Computed values

La5Te6 (#12) was studied in r2SCAN+rVV10, where its rigidity modulus equals 24.2 GPa, its tensile modulus equals 61.6 GPa, its Poisson's ratio σ equals 0.27, its density equals 6.09 g/cc, its B equals 45.0 GPa and its universal anisotropy index A^U equals 2.6.
Co2Ni3Pt3 (#71) was studied in DFT (r2SCAN), where its rigidity modulus equals 90.7 GPa, its tensile modulus equals 240 GPa, its Poisson's ratio σ equals 0.33, its density equals 14.5 g/cc, its B equals 231 GPa and its universal anisotropy index A^U equals 1.1.
YSc2InN (#123) was studied in DFT (r2SCAN), where its rigidity modulus equals 79.6 GPa, its tensile modulus equals 190 GPa, its Poisson's ratio σ equals 0.20, its density equals 5.31 g/cc, its B equals 104 GPa and its universal anisotropy index A^U equals 0.09.
Co5Ni (#189) was studied in DFT (r2SCAN), where its rigidity modulus equals 88.2 GPa, its tensile modulus equals 234 GPa, its Poisson's ratio σ equals 0.33, its density equals 9.23 g/cc, its B equals 229 GPa and its universal anisotropy index A^U equals 0.55.
BaRhCu2 (R3m) was studied in DFT (r2SCAN), where its rigidity modulus equals 24.0 GPa, its tensile modulus equals 64.5 GPa, its Poisson's ratio σ equals 0.34, its density equals 7.00 g/cc, its B equals 66.1 GPa and its universal anisotropy index A^U equals 6.2.
Within DFT (r2SCAN), Ba2Mg6Si3 (P-62m) is found to have a rigidity modulus of 32.3 GPa, a tensile modulus of 77.5 GPa, a Poisson's ratio σ of 0.20, a density of 2.93 g/cc, a B of 43.1 GPa and a universal anisotropy index A^U of 0.05.
Y4In5Ga2 (P2/m) was studied in DFT (r2SCAN), where its rigidity modulus equals 26.8 GPa, its tensile modulus equals 70.1 GPa, its Poisson's ratio σ equals 0.31, its density equals 6.51 g/cc, its B equals 56.9 GPa and its universal anisotropy index A^U equals 6.0.
Within r2SCAN+rVV10, Sr2LaInSe5 (#36) is found to have a rigidity modulus of 21.1 GPa, a tensile modulus of 53.9 GPa, a Poisson's ratio σ of 0.28, a density of 5.33 g/cc, a B of 38.7 GPa and a universal anisotropy index A^U of 1.1.
Experiment gives Ag2F (P-3m1) a density of 8.6 g/cm³ (298 K). silver subfluoride (Ag2F) (#164) was studied in DFT (r2SCAN), where its rigidity modulus equals 21.9 GPa, its tensile modulus equals 61.1 GPa, its Poisson's ratio σ equals 0.39, its density equals 8.77 g/cc, its B equals 90.2 GPa and its universal anisotropy index A^U equals 1.9.
Y5Se2S5 (#12) was studied in DFT (r2SCAN), where its rigidity modulus equals 36.9 GPa, its tensile modulus equals 95.5 GPa, its Poisson's ratio σ equals 0.29, its density equals 4.43 g/cc, its B equals 76.4 GPa and its universal anisotropy index A^U equals 0.54.
BaSr4Au2O8 (#139) was studied in DFT (r2SCAN), where its rigidity modulus equals 38 GPa and its tensile modulus equals 102 GPa.
CoPtSn4 (#166) was studied in DFT (r2SCAN), where its rigidity modulus equals 38.7 GPa, its tensile modulus equals 104 GPa, its Poisson's ratio σ equals 0.34, its density equals 9.66 g/cc, its B equals 107 GPa and its universal anisotropy index A^U equals 0.10.
Ba2CeS4 (#55) was studied in r2SCAN+rVV10, where its rigidity modulus equals 23 GPa and its tensile modulus equals 60 GPa.
NaAg3O2 (#72) was studied in DFT (r2SCAN), where its rigidity modulus equals 15.7 GPa, its tensile modulus equals 43.8 GPa, its Poisson's ratio σ equals 0.39, its density equals 6.61 g/cc, its B equals 67.8 GPa and its universal anisotropy index A^U equals 0.55.
Within r2SCAN+U, LuWO4 (P-1) is found to have a rigidity modulus of 67 GPa and a tensile modulus of 176 GPa.
Mn5Ga2Al (#139) was studied in DFT (r2SCAN), where its rigidity modulus equals 62 GPa.
Within DFT (r2SCAN), ZrAs2 (Pnma) is found to have a rigidity modulus of 76 GPa and a tensile modulus of 188 GPa.
La3Au2Al7 (#166) was studied in DFT (r2SCAN), where its rigidity modulus equals 52.0 GPa, its tensile modulus equals 130 GPa, its Poisson's ratio σ equals 0.25, its density equals 6.58 g/cc, its B equals 84.8 GPa and its universal anisotropy index A^U equals 0.15.
Within DFT (r2SCAN), SrRh6GeAs3 (#187) is found to have a rigidity modulus of 71.8 GPa, a tensile modulus of 190 GPa, a Poisson's ratio σ of 0.32, a density of 9.59 g/cc, a B of 180 GPa and a universal anisotropy index A^U of 0.10.
Within r2SCAN+rVV10, KTlPb2Cl6 (#146) is found to have a rigidity modulus of 3.8 GPa, a tensile modulus of 10.6 GPa, a Poisson's ratio σ of 0.40, a density of 4.51 g/cc, a B of 11.7 GPa and a universal anisotropy index A^U of 5.5.
Within DFT (r2SCAN), ZnGe2F6 (#147) is found to have a rigidity modulus of 8 GPa and a tensile modulus of 18 GPa.
Within DFT (r2SCAN), Sr2Zn3InSn4 (P-4m2) is found to have a rigidity modulus of 14.5 GPa, a tensile modulus of 39.7 GPa, a Poisson's ratio σ of 0.37, a density of 6.18 g/cc, a B of 49.9 GPa and a universal anisotropy index A^U of 12.
Within r2SCAN+rVV10, C12H12CoS (C2) is found to have a rigidity modulus of 3.5 GPa, a tensile modulus of 9.5 GPa, a Poisson's ratio σ of 0.37, a density of 1.65 g/cc, a B of 12.1 GPa and a universal anisotropy index A^U of 2.6.
Within DFT (r2SCAN), Nb2RhB2 (#128) is found to have a rigidity modulus of 111 GPa and a tensile modulus of 293 GPa.